compound & space group & case & method & remark & result \\
\hline
La(CN2)F & Cmcm & (100) surface, ending in La(CN2)F over La(CN2)F & DFT (r2SCAN) & - & vertical relaxation of surface carbon (negative towards the centre of the slab) 0.09 Å; vertical relaxation of surface nitrogen (negative towards the centre of the slab) 0.07 Å; vertical relaxation of surface lanthanum (negative towards the centre of the slab) -0.23 Å; vertical relaxation of surface fluorine (negative towards the centre of the slab) -0.18 Å \\
Ba8AsP3Br4 & R-3m & - & r2SCAN+rVV10 & - & phosphorus 3p occupation number per atom 5.0; phosphorus 3p band centre (filled states only, valence band top at zero) -0.35 eV; bromine 4p occupation number per atom 5.8; bromine 4p band centre (filled states only, valence band top at zero) -4.15 eV \\
TiPtAl & P63/mmc & - & r2SCAN+SOC & - & V/N 15.2 A^3/atom \\
Cd3STe2 & Imm2 & - & DFT (r2SCAN) & - & V/N 31.6 A^3/atom \\
Rh3CuIn4 & I4/mmm & - & DFT (r2SCAN) & metallic, and in good metals electrons carry most of the heat & ratio of bulk modulus to shear modulus 3.76; longitudinal acoustic velocity 4.38 km/s; v$_{t}$ 1.94 km/s; Debye-averaged speed of sound 2.19 km/s; Θ$_{D}$ 256 K; lower limit of lattice thermal conductivity 0.71 W/m-K \\
monoclinic KCeP$_{2}$S$_{6}$ & P2$_{1}$/c & - & DFT (r2SCAN) & - & electric field gradient V$_{zz}$ at K 0.74 ×10²¹ V/m²; electric field gradient asymmetry η at the potassium nucleus 0.31; magnitude of C$_{Q}$(K) 1.08 MHz; highest NQR transition frequency for K 0.547 MHz \\
B1 MgO(100)/hexagonal Ti(10$\bar{1}$0) interface & - & - & r2SCAN+rVV10 & an idealized interface; this method failed its lab check & inverse interfacial capacitance density including ionic relaxation -2.1 m²/F; interface contribution to EOT (relaxed ions) -0.7 Å \\
tetragonal SrInBi$_{2}$ & P4/mmm & Sr$_\text{In}^{0}$, 32-atom supercell, elemental reference states & hybrid DFT (HSE06) & doubtful: it includes the strain energy of another functional's geometry & E$_{form}$ -1.27 eV \\
Pd7Sb3 & C2/m & - & DFT (r2SCAN) & - & real relative permittivity (n² − k²) at 633 nm -4.7; imaginary permittivity ε″ at 633 nm 15 \\
tetragonal Y$_{2}$ScGa & P4/mmm & - & DFT (r2SCAN) & - & DOS at the Fermi level 0.56 per eV per atom \\
trigonal BaBe$_{2}$NiB$_{2}$O$_{6}$F$_{2}$ & P$\bar{3}$ & - & PET-OMat-S (machine-learned potential) & - & elastic stiffness coefficient c$_{44}$ 48.38 GPa; Hill-averaged Poisson ratio 0.228; longitudinal sound velocity v$_{l}$ (polycrystalline) 6.828 km/s; polycrystalline shear wave velocity 4.051 km/s; Debye temperature from elastic constants 611.6 K \\
rhombohedral ordered MgTe$_{0.75}$Se$_{0.25}$ & R3m & - & r2SCAN+rVV10 & - & theoretical min. direct gap (incl. SOC) 2.31 eV \\